Computed values

[r2SCAN+rVV10] LaTe3Y (space group Cmcm, #63), 300 K: a-axis phonon thermal conductivity κph = 1.9 W m⁻¹ K⁻¹, lattice thermal conductivity along the b axis = 1.0 W m⁻¹ K⁻¹, c-axis lattice thermal conductivity = 1.3 W m⁻¹ K⁻¹
[DFT-r2SCAN] GaNi2SbTi2 (space group I-42d, #122), 300 K: lattice thermal conductivity (kL) = 13 W m⁻¹ K⁻¹, isotopically pure lattice thermal conductivity = 14 W m⁻¹ K⁻¹, lattice thermal conductivity κL for 100 nm grains = 7.2 W m⁻¹ K⁻¹, lattice component of thermal diffusivity = 5.6 mm²/s, CV = 2.36 MJ/(m³ K), heat-capacity-weighted mean anharmonic linewidth relative to frequency (%) = 0.48
[DFT-r2SCAN] Zr9Mo4O3 (space group P63/mmc), at 300 K (remark: metallic, and in good metals electrons carry most of the heat; the lattice part leaves out scattering by electrons, so may be too high): a-axis phonon thermal conductivity κph = 8.8 W m⁻¹ K⁻¹, lattice thermal conductivity along the b axis = 8.8 W m⁻¹ K⁻¹, c-axis lattice thermal conductivity = 12 W m⁻¹ K⁻¹
[DFT-r2SCAN] lanthanum oxyorthosilicate (space group C2/c, #15), 300 K: lattice thermal conductivity (kL) = 1.8 W m⁻¹ K⁻¹, isotopically pure lattice thermal conductivity = 1.8 W m⁻¹ K⁻¹, lattice thermal conductivity κL for 100 nm grains = 1.5 W m⁻¹ K⁻¹, lattice component of thermal diffusivity = 0.89 mm²/s, CV = 2.02 MJ/(m³ K), heat-capacity-weighted mean anharmonic linewidth relative to frequency (%) = 2.7
[r2SCAN+U] MgFeAlO4 (space group P4122), at 300 K: a-axis phonon thermal conductivity κph = 20 W m⁻¹ K⁻¹, lattice thermal conductivity along the b axis = 20 W m⁻¹ K⁻¹, c-axis lattice thermal conductivity = 22 W m⁻¹ K⁻¹
[DFT-r2SCAN] ordered ZnSe0.5S0.5 (space group P-4m2, #115), 600 K: lattice thermal conductivity (kL) = 8.3 W m⁻¹ K⁻¹, isotopically pure lattice thermal conductivity = 8.4 W m⁻¹ K⁻¹, lattice thermal conductivity κL for 100 nm grains = 4.2 W m⁻¹ K⁻¹, lattice component of thermal diffusivity = 4.3 mm²/s, CV = 1.92 MJ/(m³ K), heat-capacity-weighted mean anharmonic linewidth relative to frequency (%) = 3.4
[DFT-r2SCAN] pyrite-type lead(IV) oxide, 300 K: lattice thermal conductivity (kL) = 4.8 W m⁻¹ K⁻¹, isotopically pure lattice thermal conductivity = 4.8 W m⁻¹ K⁻¹, lattice thermal conductivity κL for 100 nm grains = 4.1 W m⁻¹ K⁻¹, lattice component of thermal diffusivity = 1.8 mm²/s, CV = 2.64 MJ/(m³ K), heat-capacity-weighted mean anharmonic linewidth relative to frequency (%) = 2.8
[r2SCAN+rVV10] O6Pt2Sn (space group C2/m, #12), 300 K: lattice thermal conductivity (kL) = 60 W m⁻¹ K⁻¹, isotopically pure lattice thermal conductivity = 63 W m⁻¹ K⁻¹, lattice thermal conductivity κL for 100 nm grains = 28 W m⁻¹ K⁻¹, lattice component of thermal diffusivity = 25 mm²/s, CV = 2.46 MJ/(m³ K), heat-capacity-weighted mean anharmonic linewidth relative to frequency (%) = 0.47